Calculated properties

Calculations on the (101) facet of CaY2Zn2 (P4/mbm) (11.8 Å film) with HISS yield a density of states within about 0.2 eV of the Fermi energy of 0.809 states/eV per atom.
With vdW-DF3-opt1, we obtain for Ag7Al (Fm-3m) a density of states within about 0.2 eV of the Fermi energy of 0.227 states/eV per atom.